PET-OMAD-S (machine-learned potential) predicts that Y2ScGaN4 (R3m) has a minimum optical phonon frequency ω_min at the Γ point (imaginary modes negative) of 79.78 cm-1.
r²SCAN+U predicts that FeGa2(PO4)3 (Cmcm) has a formation energy per atom of -2.3 eV per atom.
PET-OMat-S (machine-learned potential) gives Eu₂CdBi₂ (Cmc2₁, no. 36) a minimum optical phonon frequency ω_min at the Γ point (imaginary modes negative) of 36.94 cm-1.
r²SCAN + SOC predicts that mobile electrons in C₂H₆Ag₂N₁₂ (C2/c, no. 15) (remark: The undoped crystal's own electrons and holes change the coefficient by 10 μV/K or more up to 10¹⁹ per cm³ at 600 K and up to 10²⁰ at 900 K, and the second set's often at heavier doping and lower temperature too. Those values, of which some even have their sign reversed, hang on the gap, and on giving electrons and holes the same relaxation time. r2SCAN usually makes a gap too narrow. HSE06 gives these bands a gap of 1.70 eV; The electrons are so heavy that they may hop rather than move in bands, which the calculation assumes) has a (S²σ/τ)_max at room temperature of 3.2 ×10¹⁰ W/(m K² s) and a (S²σ/τ)_max at T = 900 K of 2.1 ×10¹⁰ W/(m K² s).